Calculated properties

According to DFT (r2SCAN), WRaO$_{4}$ (I4$_{1}$/a) has a conventional cell volume of 431.5 Å³ and a number of atoms in the cell of 24.

At the DFT (r2SCAN) level, SnSc$_{3}$B (Pm-3m) shows a unit cell volume (Z = 1) of 100.3 Å³.

According to DFT-PBE, Sn$_{2}$GeSe$_{3}$ (P-3m1) has a unit-cell volume (Z = 1) of 157.8 Å³.

According to PET-MAD-S 1.6 (machine-learned potential), Li$_{4}$Au (I4/mmm) has a conventional cell volume of 174.1 Å³ and a number of atoms in the cell of 10.

At the hybrid DFT (HSE06) level, Mg$_{2}$SiS$_{4}$ (P-3m1) shows a unit cell volume (14 atoms) of 278.5 Å³.

At the DFT-PBEsol level, In₃GaAlAs₅ (R3m) shows a cell volume V (hexagonal axes) of 780.4 Å³ and a number of formula units Z of 3.

According to MACE-MPA-0 (machine-learned potential), HfPtSi2 (Pmn21) has a volume of the conventional unit cell (8 atoms) of 124.0 Å³ and a volume per atom of 15.50 Å³.

According to DFT (LDA), CdPdInBa (R3m) has a volume of the unit cell (hexagonal axes) of 320.0 Å³ and a number of atoms in the cell of 12.

At the DFT-PBE level, WMoC2 (P-3m1) shows a unit cell volume (4 atoms) of 42.33 Å³ and a volume per atom of 10.58 Å³.

At the DFT (r2SCAN) level, RaPdH3 (I4/mcm) shows a cell volume V (20 atoms) of 284.6 Å³.

According to SevenNet-l3i5+D3(BJ) (machine-learned potential), Ga$_{4}$In$_{2}$PAs$_{5}$ (P3m1) has a cell volume (12 atoms) of 291.9 Å³.

According to PBE+U, Ni$_{4}$EuGe$_{2}$ (P4$_{2}$/mnm) has a volume of the unit cell of 207.1 Å³ and a number of formula units Z of 2.

At the DFT (r2SCAN) level, AlPd$_{2}$Sr$_{2}$ (Fdd2) shows a volume of the unit cell of 989.0 Å³, a number of atoms in the cell of 40 and a volume per atom of 24.72 Å³.

At the DFT (r2SCAN) level, InAuTi$_{4}$ (Cmmm) shows a volume of the conventional unit cell (Z = 2) of 211.1 Å³.

According to DFT-PBEsol, ordered RuAl$_{1.5}$Ga$_{0.5}$ (C2) has a unit-cell volume (12 atoms) of 165.5 Å³.

According to GFN1-xTB (tight binding), ordered AlP$_{0.5}$As$_{0.5}$ (P3m1) has a unit-cell volume of 85.79 Å³ and a number of atoms in the cell of 4.

At the MACE-MPA-0 (machine-learned potential) level, PtRh$_{2}$Ru (I4/mmm) shows a unit cell volume (Z = 2) of 115.0 Å³.

At the PET-MAD-S 1.6 (machine-learned potential) level, ordered Ga$_{0.5}$Al$_{0.5}$N (P4/mmm) shows a conventional cell volume of 35.25 Å³ and a number of atoms in the cell of 4.

According to DFT-PBE, ZrTiSi2O8 (P1) has a conventional cell volume of 261.1 Å³ and a number of formula units Z of 1.

According to DFT-PBEsol, Al4PAsSb2 (Amm2) has a volume of the unit cell of 404.4 Å³ and a number of formula units Z of 2.

According to DFT-PBE, CaAl2ThO6 (Pmn21) has a conventional cell volume (Z = 2) of 215.4 Å³.

At the MS-PBEl level, Y$_{2}$O (P6$_{3}$mc) shows a conventional cell volume of 124.9 Å³ and a number of atoms in the cell of 6.

According to r²SCAN+D3(BJ), PtZr$_{2}$S$_{4}$Se$_{2}$ (P3m1) has a volume of the conventional unit cell of 200.5 Å³ and a number of formula units Z of 1.

At the DFT (LDA) level, rutile (TiO$_{2}$) shows a volume of the unit cell of 60.63 Å³, a number of formula units Z of 2 and a volume per atom of 10.11 Å³.

At the MACE-MPA-0 (machine-learned potential) level, CsKLi2Cl4 (Cmmm) shows a unit cell volume of 484.7 Å³ and a number of formula units Z of 2.

At the DFT (r2SCAN) level, Co2RhCl6 (Pnnm) shows a unit cell volume (18 atoms) of 363.2 Å³.

According to SevenNet-0 (machine-learned potential), MgZr2O5 (Cmcm) has a unit cell volume (32 atoms) of 446.0 Å³.

According to r²SCAN+D4, OH2SeCl4 (P1) has a unit cell volume (Z = 1) of 167.8 Å³.

At the r²SCAN+U level, Fe$_{2}$CeSr$_{3}$O$_{9}$ (P-3m1) shows a unit cell volume (Z = 1) of 196.5 Å³.

According to DFT-PBE, Tl$_{3}$Ni$_{3}$Sr (Pmmn) has a unit cell volume of 291.9 Å³, a number of atoms in the cell of 14 and a volume per atom of 20.85 Å³.

According to DFT (r2SCAN), VYGe (I4/mmm) has a unit cell volume of 245.8 Å³ and a number of formula units Z of 4.

According to DFT-PBEsol, high-pressure δ-V$_{2}$O$_{5}$ has a volume of the unit cell (28 atoms) of 283.5 Å³.